According to SCAN, B1 dysprosium arsenide has a unit cell volume (Z = 4) of 192.6 Å³. At the DFT-PBEsol level, Ca2NBr (calcium nitride bromide) in R-3m shows a unit cell volume (hexagonal axes, Z = 3) of 238.5 Å³. According to DFT-HSE06, BaZn2Bi2 intermetallic in Fmmm has a unit cell volume of 572.2 Å³ and a number of formula units Z of 4. According to r2SCAN+rVV10, Li2Y2Ge2Mo9O24 in R-3m has a unit cell volume (hexagonal axes) of 2855 Å³ and a number of formula units Z of 6. According to r2SCAN+rVV10, rhodium titanium sulfide (RhTiS3) in P21/c has a unit cell volume of 329.6 Å³ and a number of formula units Z of 4. According to r2SCANh, lanthanum copper gallium sulfide (La3CuGaS7) in P63 has a unit cell volume of 546.2 Å³ and a number of formula units Z of 2. At the DFT-r2SCAN level, LaY2Cu4 in Immm shows a unit cell volume of 297.5 Å³, a number of atoms in the cell of 14 and a volume per atom of 21.25 Å³. According to vdW-DF-cx, potassium scandium indium oxide (K2ScInO4) in P2/m has a unit cell volume of 112.7 Å³, a number of formula units Z of 1 and a volume per atom of 14.09 Å³. At the DFT-r2SCAN level, EuPdPt intermetallic in Cmcm shows a unit cell volume of 467.5 Å³ and a number of formula units Z of 8. At the DFT-PBEsol level, WN2 (tungsten dinitride) in Fm-3m shows a unit cell volume (12 atoms) of 116.6 Å³. According to DFT-r2SCAN, NbLiCu4 intermetallic in F-43m has a unit cell volume (Z = 4) of 314.5 Å³. According to revPBE+D3(BJ), aluminum indium gallium antimonide (AlInGa2Sb4) in Pm has a unit cell volume of 239.7 Å³ and a number of formula units Z of 1. According to GFN1-xTB (tight binding), Ag9Cu intermetallic in Pmmm has a unit cell volume of 184.8 Å³, a number of formula units Z of 1 and a volume per atom of 18.48 Å³. At the SevenNet-l3i5 (machine-learned potential) level, NbPtAl2 intermetallic in P4/mmm shows a unit cell volume of 62.85 Å³ and a number of formula units Z of 1. According to DFT-PBEsol, Ta2Ru intermetallic in I4/mmm has a unit cell volume of 97.24 Å³ and a number of atoms in the cell of 6. At the PET-OMAD-S (machine-learned potential) level, Sn2Pb3Se2Te3 in Imm2 shows a unit cell volume of 610.6 Å³, a number of formula units Z of 2 and a volume per atom of 30.53 Å³.